Simulation summary

HSEsol predicts that SrSn3Se4 [No. 160] has a unit cell volume (hexagonal axes, Z = 3) of 676.6 Å³. HSE06 gives Ba3Nb2Tc2O12 [Pn-3m] a unit cell volume of 513.0 Å³ and a number of atoms in the cell of 38. r²SCAN+rVV10 gives Rb2CaSnPo4 [No. 36] a unit cell volume (Z = 4) of 1267 Å³. r²SCAN+rVV10 gives ZrO(SeO3) [No. 62] a unit cell volume of 354.7 Å³ and a number of formula units Z of 4. PBEsol predicts that Al2PSb [No. 115] has a unit cell volume of 98.24 Å³ and a number of formula units Z of 1. PBEsol gives WFePt2 [No. 123] a unit cell volume (Z = 1) of 57.09 Å³. PET-OMat-S (machine-learned potential) gives ScTiInC [P-6m2] a unit cell volume of 134.5 Å³, a number of formula units Z of 2 and a volume per atom of 16.81 Å³. PBE0 gives monoclinic gallium sesquioxide a unit cell volume (20 atoms) of 210.4 Å³. r²SCAN+rVV10 gives NaAg2PS4 [No. 23] a unit cell volume of 333.0 Å³ and a number of atoms in the cell of 16. LDA predicts that In2B2N3P [No. 25] has a unit cell volume (8 atoms) of 115.4 Å³. PBEsol gives Ca2Cd2O3S [No. 123] a unit cell volume of 124.3 Å³ and a number of formula units Z of 1. r²SCAN gives Ba3LaPd4 [P21/m] a unit cell volume of 471.0 Å³, a number of atoms in the cell of 16 and a volume per atom of 29.44 Å³. r²SCAN gives Y4Mg3Pd [No. 123] a unit cell volume (Z = 1) of 207.0 Å³. PET-MAD-S 1.6 (machine-learned potential) gives LiCuAl2Te4 [I-4] a unit cell volume (16 atoms) of 456.3 Å³. PBE+U predicts that Mn2V2Ta2O9 [P-3c1] has a unit cell volume (Z = 2) of 358.5 Å³. r²SCAN+rVV10 predicts that MgMnZn [No. 129] has a unit cell volume (Z = 2) of 87.26 Å³. rVV10 gives C2H7N3S2 [P-1] a unit cell volume (28 atoms) of 273.5 Å³. PBE predicts that K2AuH5 [No. 123] has a unit cell volume (8 atoms) of 146.1 Å³. PET-OMat-S (machine-learned potential) gives Rb4MoSe2S2 [Cmm2] a unit cell volume (Z = 2) of 655.7 Å³ and a volume per atom of 36.43 Å³. r²SCAN predicts that LuHfTaN4 [No. 4] has a unit cell volume of 167.4 Å³ and a number of formula units Z of 2. r²SCAN+D4 predicts that HgMo2O7 [No. 36] has a unit cell volume (Z = 4) of 502.8 Å³. PET-OMat-S (machine-learned potential) gives ZrRe2Pd9 [No. 123] a unit cell volume (Z = 1) of 187.3 Å³. PW91 gives Ti4MoCN4 [No. 160] a unit cell volume (hexagonal axes, 30 atoms) of 295.2 Å³ and a volume per atom of 9.841 Å³. r²SCAN+rVV10 predicts that CrSCl [Pmmn] has a unit cell volume of 119.6 Å³, a number of formula units Z of 2 and a volume per atom of 19.93 Å³. r²SCAN+rVV10 gives NiZrF6 [No. 225] a unit cell volume (Z = 4) of 507.5 Å³. SG4 predicts that Hg5Zn2Te7 [No. 119] has a unit cell volume (Z = 2) of 911.4 Å³. r²SCAN predicts that ScIr2In [No. 225] has a unit cell volume (16 atoms) of 264.2 Å³. LDA predicts that VNiGa2 [P4/mmm] has a unit cell volume (4 atoms) of 49.21 Å³ and a volume per atom of 12.30 Å³. r²SCAN gives Ce3CrN [No. 221] (remark: doubtful) a unit cell volume of 121.3 Å³, a number of formula units Z of 1 and a volume per atom of 24.26 Å³. r²SCAN predicts that Na3TaSe4 [No. 121] has a unit cell volume (Z = 2) of 513.4 Å³. r²SCANh predicts that SnIrSe [P21/c] has a unit cell volume of 241.6 Å³, a number of atoms in the cell of 12 and a volume per atom of 20.13 Å³. r²SCAN predicts that AgSO4 [Pnma] has a unit cell volume of 323.8 Å³ and a number of formula units Z of 4.